DFT results

tetragonal ScMn2Pd9 [P4/mmm, no. 123] by r²SCAN → G-modulus 58 GPa, modulus of elasticity in tension 156 GPa
monoclinic Ca2Ag3AsO6 [C2/m, no. 12] by r²SCAN → electronic part of the relative permittivity (ε_el) 4.87, vibrational part of the static dielectric constant 3.77, index of refraction (n) 2.21, Δn 0.014, reflectance R (hν < E_g) 0.142, electronic polarizability α_e 23.3 Å³ per formula unit
ScB3N4 [Amm2], Ima2 order by HSE06+BSE → binding energy of the lowest Q = 0 exciton 0.421 eV, E_X (lowest bright state) 1.426 eV, onset of the high-absorption region (α ≥ 10/μm) 1.335 eV
orthorhombic Sr3Ni2Ge3 [Cmcm, no. 63] by r²SCAN → DOS at the Fermi level 0.72 per eV per atom